Simulation summary

- hexagonal perovskite Ba₅Nb₄O₁₅: DFT (r2SCAN) direction-averaged coefficient of linear thermal expansion (CLTE) at 300 K 12.9 ppm/K, average linear CTE (300–1000 K) 13.9 ppm/K, full-QHA average linear expansion coefficient α at 300 K 14.4 ppm/K, mean Gruneisen coefficient γ(300 K) 1.97, thermal pressure coefficient at 300 K 4.6 MPa/K, ZPE-induced relative change in equilibrium volume 0.62 % of volume
- ZnGaAlO4 (Imma): DFT (r2SCAN) direction-averaged coefficient of linear thermal expansion (CLTE) at 300 K 6.3 ppm/K, average linear CTE (300–1000 K) 8.0 ppm/K, full-QHA average linear expansion coefficient α at 300 K 6.4 ppm/K, mean Gruneisen coefficient γ(300 K) 1.24, thermal pressure coefficient at 300 K 3.7 MPa/K, ZPE-induced relative change in equilibrium volume 0.83 % of volume
- CsCl-type RuSi: DFT (r2SCAN) direction-averaged coefficient of linear thermal expansion (CLTE) at 300 K 8.3 ppm/K, average linear CTE (300–1000 K) 9.1 ppm/K, full-QHA average linear expansion coefficient α at 300 K 8.8 ppm/K, mean Gruneisen coefficient γ(300 K) 2.32, thermal pressure coefficient at 300 K 6.9 MPa/K, ZPE-induced relative change in equilibrium volume 0.49 % of volume